DFT results

With DFT-r2SCAN, we obtain for tetragonal Hf1 Rh5 Si1 (P4/mmm) an ωp of 4.87 eV, a root mean square (RMS) electron velocity on the Fermi surface of 4.62 ×10⁵ m/s, an interconnect figure of merit ρλ of 10.4 ×10⁻¹⁶ Ω m², a lowest free-carrier plasma energy of 4.56 eV, an ωp,max of 5.02 eV and a resistivity scaling figure of merit ρλ for the best axis of 9.94 ×10⁻¹⁶ Ω m². With DFT-r2SCAN, we obtain for PtAgSn2 (P-3m1) an ωp of 6.30 eV, a root mean square (RMS) electron velocity on the Fermi surface of 9.54 ×10⁵ m/s, an interconnect figure of merit ρλ of 12.1 ×10⁻¹⁶ Ω m², a lowest free-carrier plasma energy of 5.00 eV, an ωp,max of 6.86 eV and a resistivity scaling figure of merit ρλ for the best axis of 10.6 ×10⁻¹⁶ Ω m². With DFT-r2SCAN, we obtain for monoclinic B1 Ca2 Ge2 Ir2 (C2/m) an ωp of 3.13 eV, a root mean square (RMS) electron velocity on the Fermi surface of 5.41 ×10⁵ m/s, an interconnect figure of merit ρλ of 31.2 ×10⁻¹⁶ Ω m², a lowest free-carrier plasma energy of 1.79 eV, an ωp,max of 3.80 eV and a resistivity scaling figure of merit ρλ for the best axis of 22.8 ×10⁻¹⁶ Ω m². With DFT-r2SCAN, we obtain for La5PtGe2 (Pbam) an ωp of 1.57 eV, a root mean square (RMS) electron velocity on the Fermi surface of 2.18 ×10⁵ m/s, an interconnect figure of merit ρλ of 46.5 ×10⁻¹⁶ Ω m², a lowest free-carrier plasma energy of 1.00 eV, an ωp,max of 2.23 eV and a resistivity scaling figure of merit ρλ for the best axis of 24.4 ×10⁻¹⁶ Ω m². With DFT-r2SCAN, we obtain for tetragonal Al1 In2 La1 Mg1 (I-4m2) an ωp of 3.34 eV, a root mean square (RMS) electron velocity on the Fermi surface of 4.31 ×10⁵ m/s, an interconnect figure of merit ρλ of 21.5 ×10⁻¹⁶ Ω m², a lowest free-carrier plasma energy of 3.15 eV, an ωp,max of 3.70 eV and a resistivity scaling figure of merit ρλ for the best axis of 16.7 ×10⁻¹⁶ Ω m². Calculations on monoclinic Ga2 Sr3 (C2/c) with DFT-r2SCAN yield an ωp of 2.15 eV, a root mean square (RMS) electron velocity on the Fermi surface of 2.96 ×10⁵ m/s, an interconnect figure of merit ρλ of 34.5 ×10⁻¹⁶ Ω m², a lowest free-carrier plasma energy of 2.01 eV, an ωp,max of 2.27 eV and a resistivity scaling figure of merit ρλ for the best axis of 32.0 ×10⁻¹⁶ Ω m². With DFT-r2SCAN, we obtain for tetragonal Al1 La2 Pd3 Sn4 (P-4m2) an ωp of 3.99 eV, a root mean square (RMS) electron velocity on the Fermi surface of 6.26 ×10⁵ m/s, an interconnect figure of merit ρλ of 20.4 ×10⁻¹⁶ Ω m², a lowest free-carrier plasma energy of 2.75 eV, an ωp,max of 4.49 eV and a resistivity scaling figure of merit ρλ for the best axis of 16.9 ×10⁻¹⁶ Ω m². Calculations on hexagonal B1 Na1 Pt3 (P6/mmm) with DFT-r2SCAN yield an ωp of 5.41 eV, a root mean square (RMS) electron velocity on the Fermi surface of 7.74 ×10⁵ m/s, an interconnect figure of merit ρλ of 13.5 ×10⁻¹⁶ Ω m², a lowest free-carrier plasma energy of 5.18 eV, an ωp,max of 5.84 eV and a resistivity scaling figure of merit ρλ for the best axis of 12.6 ×10⁻¹⁶ Ω m².